TiTa4Mo [No. 12] / DFT (PBEsol) / conventional cell volume (Z = 2) 203.9 Å³ / volume per atom 16.99 Å³
Hf3ZrSe3STe4 [No. 8] / PBE+D3(BJ) / conventional cell volume 632.9 Å³ / number of atoms in the cell 24 / volume per atom 26.37 Å³
NiRuSi4 [No. 123] / DFT (PBE) / conventional cell volume 85.65 Å³ / number of atoms in the cell 6 / volume per atom 14.27 Å³
Cd2Pb2P3Sb [No. 5] / PET-OMat-S (machine-learned potential) / conventional cell volume 482.3 Å³ / number of formula units Z 2